Calculated properties

Calculations on SrCaY₂Au₄Zn₄ (C2/m) ((001) biaxial strain, ε = +2.4%) with PBEsol yield a lowest ω_opt(Γ) (< 0 if imaginary) of 38.54 1/cm.
With PBEsol, we obtain for YNiAl₅ (P4/mmm) a lowest ω_opt(Γ) (< 0 if imaginary) of 154.5 1/cm, a basal-plane resistivity due to electron-phonon scattering at 300 K of 8.650 micro-ohm cm, a ρph(300 K) along c of 21.76 micro-ohm cm, an electron-phonon coupling constant λ of 0.245 and an electronic MFP λe (T = 300 K) of 14.63 nm.
With r2SCAN, we obtain for Hg4ZnS5 (R3m) a lowest ω_opt(Γ) (< 0 if imaginary) of 17.90 1/cm, a lattice thermal conductivity (κxx + κyy + κzz)/3 at 300 K of 0.670 W/(m·K), a κL perpendicular to c at 300 K of 0.724 W/(m·K) and a mean κ_lat of the monoisotopic crystal at T = 300 K of 0.673 W/(m·K).
Calculations on RhCu₂Ga (P4/mmm) (+3% [110] uniaxial strain) with PBEsol yield a lowest ω_opt(Γ) (< 0 if imaginary) of 144.7 1/cm.